DFT results

compound  symmetry  theory  result
C9H12ClN3O4  P-1  r²SCAN+rVV10  number of 2p electrons per carbon atom in filled states 2.7; occupied C 2p band centre relative to the VBM -4.99 eV; number of 1s electrons per hydrogen atom in filled states 0.6; occupied H 1s band centre relative to the VBM -5.98 eV; number of 2p electrons per oxygen atom in filled states 4.5; occupied O 2p band centre relative to the VBM -3.59 eV
Cs2PbS2  P21/c  HSE  theoretical E_gap 2.43 eV